First-principles data

Formula & Symmetry & Case & Method & Remark & Result \\
\hline
C-type yttria & - & Ge–vacancy defect pair (Ge_{Y}–V_{Y}) & DFT (r2SCAN) & Ge_Y–v_Y(+2) can rearrange into a lower defect; the host may rearrange around Ge_Y–v_Y(+2); a lower state of Ge_Y–v_Y(+2) may be missing; the host may rearrange around Ge_Y–v_Y(+1) & E(2+/+) - E_VBM -0.39 eV \\
Ba₂ZrTiO₆ & Fm3̄m & Nb on the Zr site (Nb_{Zr}) & DD-RSH-CAM & further charges may be stable & E(+/0) - E_VBM 3.99 eV \\
Cu₂ScInO₄ & P3̄m1 & In monovacancy (V_{In}) & hybrid DFT (HSE06) & - & E(2-/3-) - E_VBM 0.81 eV; E_CBM - E(2-/3-) 1.30 eV \\
CaCl2-type platinum dioxide & - & Ni on the Pt site (Ni_{Pt}) & r²SCAN with HSE06 band edges & further charges may be stable & E(0/-) - E_VBM 1.01 eV; E_CBM - E(0/-) 1.03 eV; E(-/2-) - E_VBM 1.43 eV; E_CBM - E(-/2-) 0.61 eV \\
zinc-blende gallium antimonide & - & Zn–vacancy defect pair (Zn_{Ga}–V_{Ga}) & hybrid DFT (HSE06) & - & E(2-/3-) - E_VBM 0.45 eV; E_CBM - E(2-/3-) 0.30 eV; E(3-/4-) - E_VBM 0.74 eV; E_CBM - E(3-/4-) 0.02 eV \\
bismuth telluroiodide & P2₁/m & antisite Te on the I sublattice (Te_{I}) & r²SCAN+rVV10 with HSE06 band edges & further charges may be stable & E(0/-) - E_VBM 0.23 eV; E_CBM - E(0/-) 1.50 eV \\
LaV₃O₉ & P2₁/m & H interstitial (Hᵢ) & r²SCAN with HSE06 band edges & - & E(+/0) - E_VBM 2.44 eV; E_CBM - E(+/0) 1.76 eV \\
zinc-blende BeS & F-43m & interstitial S & r²SCAN with HSE06 band edges & - & E(2+/+) - E_VBM 0.38 eV; E_CBM - E(2+/+) 3.71 eV; E(+/0) - E_VBM 0.88 eV; E_CBM - E(+/0) 3.21 eV \\
β-gallium(III) oxide & - & Sn–vacancy defect pair (Sn_{Ga}–V_{Ga}) & hybrid DFT (HSE06) & Sn_Ga–v_Ga(+2) can rearrange into a lower defect; the host may rearrange around Sn_Ga–v_Ga(+2); Sn_Ga–v_Ga can rearrange into a lower defect & E(2+/0) - E_VBM 1.28 eV; E_CBM - E(2+/0) 2.90 eV \\
GaAlSb₂ & I4̄2d & Mg on the Al site (Mg_{Al}) & hybrid DFT (HSE06) & - & E(0/-) - E_VBM 0.02 eV; E_CBM - E(0/-) 1.39 eV \\
chalcopyrite MgSnAs2 & I-42d & Li on Mg's site & r²SCAN+rVV10 with HSE06 band edges & - & E(0/-) - E_VBM 0.03 eV; E_CBM - E(0/-) 1.27 eV \\
Na₃SiSe₄ & P2₁/c & H interstitial (Hᵢ) & DD-RSH-CAM & - & E(+/-) - E_VBM 1.66 eV; E_CBM - E(+/-) 2.01 eV \\
α-cadmium diphosphide & - & Si on the P site (Si_{P}), position 4a, x/a = 0.12, y/b = 0.44, z/c = 0.35 & r²SCAN with HSE06 band edges & - & E(+/0) - E_VBM 0.07 eV; E_CBM - E(+/0) 2.05 eV; E(0/-) - E_VBM 0.67 eV; E_CBM - E(0/-) 1.44 eV \\
CaSiN2 & Pbca & N on Si's site, site 8c at 0.23 0.52 0.81 & hybrid DFT (HSE06) & further charges may be stable & E(+/-) - E_VBM 1.88 eV; E_CBM - E(+/-) 2.87 eV; E(-/2-) - E_VBM 2.48 eV; E_CBM - E(-/2-) 2.26 eV; E(2-/3-) - E_VBM 2.91 eV; E_CBM - E(2-/3-) 1.84 eV \\
Mg₃Te₂Se & Cc & Te monovacancy (V_{Te}), position 4a, x/a = 0.39, y/b = 0.25, z/c = 0.64 & r²SCAN+rVV10 with HSE06 band edges & further charges may be stable & E(2+/0) - E_VBM 1.63 eV; E_CBM - E(2+/0) 1.57 eV; E(0/-) - E_VBM 2.94 eV; E_CBM - E(0/-) 0.27 eV \\
amorphous SiO2 & - & P on O's site, mean over sites & hybrid DFT (HSE06) & this method failed its lab check; a learned potential made the glass; HSE06 spreads holes too much in silica & E(+/0) - E_VBM 2.63 eV; E_CBM - E(+/0) 4.86 eV; E(0/-) - E_VBM 4.89 eV; E_CBM - E(0/-) 2.61 eV \\
m-zirconium dioxide & - & Mg–Si defect pair (Mg_{Zr}–Si_{Zr}) & hybrid DFT (HSE06) & the host may rearrange around Mg_Zr–Si_Zr(0) & E(0/2-) - E_VBM 1.58 eV; E_CBM - E(0/2-) 3.62 eV \\
rhombohedral LaOF & R-3m & F vacancy & hybrid DFT (HSE06) & - & E(+/0) - E_VBM 4.44 eV; E_CBM - E(+/0) 1.42 eV; E(0/-) - E_VBM 5.36 eV; E_CBM - E(0/-) 0.49 eV \\
Zn₂TeSe & R3m & antisite Se on the Zn sublattice (Se_{Zn}), position 3a, x/a = 0, y/b = 0, z/c = 0 & hybrid DFT (HSE06) & - & E(2+/+) - E_VBM 0.04 eV; E_CBM - E(2+/+) 1.51 eV; E(+/0) - E_VBM 0.29 eV; E_CBM - E(+/0) 1.26 eV; E(0/2-) - E_VBM 1.11 eV; E_CBM - E(0/2-) 0.44 eV \\
In₆WO₁₂ & R3̄ & Cr on the In site (Cr_{In}) & DD-RSH-CAM & - & E(3+/2+) - E_VBM 1.01 eV; E_CBM - E(3+/2+) 3.68 eV; E(2+/+) - E_VBM 1.27 eV; E_CBM - E(2+/+) 3.42 eV; E(+/0) - E_VBM 1.67 eV; E_CBM - E(+/0) 3.03 eV \\
Ca3Al2P4 & C2/c & P vacancy, site 8f at 0.16 0.09 0.94 & hybrid DFT (HSE06) & - & E(0/-) - E_VBM 1.68 eV; E_CBM - E(0/-) 0.25 eV \\
dicalcium stannide & Pnma & Yb on the Ca site (Yb_{Ca}), direct coordinates 0.16 0.25 0.57, Wyckoff symbol 4c & r²SCAN with HSE06 band edges & - & E(+/0) - E_VBM 0.38 eV; E_CBM - E(+/0) 0.02 eV \\
Al4SnSe7 & Pc & Se on Al's site, site 2a at 0 0.06 0 & r²SCAN+rVV10 with HSE06 band edges & - & E(3+/2+) - E_VBM 0.09 eV; E_CBM - E(3+/2+) 3.12 eV; E(2+/+) - E_VBM 0.16 eV; E_CBM - E(2+/+) 3.05 eV; E(0/-) - E_VBM 1.44 eV; E_CBM - E(0/-) 1.77 eV \\
Y4Zr3O12 & P-1 & Mg on Y's site, site 2i at 0.3 0.13 0.61 & r²SCAN with HSE06 band edges & further charges may be stable & E(2+/0) - E_VBM 0.88 eV; E_CBM - E(2+/0) 4.95 eV; E(0/-) - E_VBM 1.09 eV; E_CBM - E(0/-) 4.73 eV \\